{"formula": "Y2CoGe3", "sg": "Cm", "xc": "HSE", "calculated E_gap [eV]": 0.00}
{"formula": "ZrTiRu3RhAlSi", "sg": "R3m", "case": "temperature: 300", "xc": "Boltzmann equation in r2SCAN", "mean relative phonon linewidth at 300 K (BTE, r2SCAN) [%]": 0.40, "off-diagonal share of the lattice thermal conductivity at 300 K from r2SCAN Boltzmann transport [%]": 1.00}
{"formula": "PbCdSTe", "sg": "Pmm2", "case": "neutral V_Cd, 32-atom cell", "xc": "HISS+SOC", "remark": "doubtful: a reported test of magnetic order or of stability may not show what is said of it", "calculated largest energy gap near the Fermi level [eV]": 0.956, "calculated occupied-unoccupied gap [eV]": 0.956}
{"formula": "LuScC3N6", "sg": "R3", "xc": "HSE06+BSE", "remark": "doubtful", "median energy of optical excitations [eV]": 6.737}
{"formula": "Hf3Si2–c-BN (001) interface", "xc": "r2SCAN with HSE06 band edges", "remark": "this method failed its lab check", "Φ_Bn [eV]": 3.29, "Φ_Bp [eV]": 2.49}
{"formula": "VCoAl2", "sg": "P4/mmm", "xc": "r²SCAN", "zz component of the V electric-field-gradient tensor in its principal axis system [×10²¹ V/m²]": 3.72, "EFG asymmetry parameter η at the V site": 0.02, "abs(C_Q) for V [MHz]": 4.67, "V NQR frequency ν_NQR (highest line) [MHz]": 1.00, "zz component of the Co electric-field-gradient tensor in its principal axis system [×10²¹ V/m²]": 3.85, "EFG asymmetry parameter η at the Co site": 0.10}
{"formula": "Ag4Au4Te", "sg": "I4/mmm", "xc": "r²SCAN", "ε′(633 nm)": -9.3, "optical dielectric constant (imaginary part, 633 nm)": 17}
{"formula": "FeAl3 (iron trialuminide)", "sg": "P42/mnm", "case": "(111) surface plane, terminated by 2 Al over Fe", "xc": "r²SCAN", "E_vac − E_F [eV]": 4.49}